Calculated properties

HSE predicts that electrons trapped by the film itself in a-Sc₂O₃ (site-averaged) (remark: this method missed its lab check; a learned potential made the glass; only 1 of 6 sites gave a value) has a -1 → -2 charge transition level above the valence band top, atoms fixed in the relaxed structure of charge state -1 of 5.63 eV and an EC − Et, vertical transition -1 → -2 of -0.32 eV. AM05 gives a neutral platinum vacancy defect (VPt) (4-fold site) in tetragonal Al₄PdPt₃Ca₂ (space group P4̄m2) (supercell of 40 atoms) a DOS near EF (about ±0.4 eV) of 0.464 states/eV per atom. r2SCAN+rVV10 gives amorphous aluminum boron sodium silicon oxide (Al₀.₅₃B₀.₂₆Na₀.₁₂Si₀.₀₉O₁.₄₂₅) (remark: a learned potential made the glass) a harmonic phonon specific heat at 100 K of 0.297 kJ/(kg K), a harmonic phonon specific heat at 150 K of 0.465 kJ/(kg K), a harmonic phonon specific heat at 200 K of 0.608 kJ/(kg K), a harmonic phonon specific heat at 250 K of 0.727 kJ/(kg K), a harmonic phonon specific heat at room temperature of 0.825 kJ/(kg K) and a harmonic phonon specific heat at 400 K of 0.970 kJ/(kg K). r²SCAN predicts that orthorhombic NiSr₂Ba (space group Pnna) has a 5p-projected electron count per Ba site in the occupied bands of 6.0, an occupied Ba 5p band centre relative to EF of -14.26 eV, a 3d-projected electron count per Ni site in the occupied bands of 9.2 and an occupied Ni 3d band centre relative to EF of -1.42 eV. r2SCAN with HSE06's shift predicts that a-Se-Ge (16 at.% Ge, balance Se) (remark: a learned potential made the glass) has a n (λ = 1550 nm) of 2.533. r2SCAN+rVV10 predicts that trigonal AlCdCsCl₆ (space group P312) has an in-plane electron effective mass m*ab of 0.53 m₀ and an electron mass parallel to the c-axis of 0.64 m₀. r²SCAN gives orthorhombic-I HfO2 (space group Pbca) a valence band edge slope dE_v/dT at room temperature with fixed lattice parameters of 0.47 meV/K, a zero-point shift ΔE_VBM without lattice expansion of 281 meV and a VB edge energy shift ΔEv at room temperature excluding lattice expansion of 362 meV. r²SCAN predicts that Cs2Pb2Po(CO3)F2 (space group P-6m2) has an atomic volume of 23.9 Å³/atom.